First-principles data

compound  symmetry  functional  magnetization μ_0M (r2SCAN) [T]  magnetic anisotropy field μ₀H_K calculated self-consistently with r²SCAN [T]  upper bound on (BH)_max from self-consistent r2SCAN [kJ/m³]  hardness parameter κ from self-consistent r2SCAN calculations
FePt  Imma  r²SCAN  1.47  11.6  428  1.99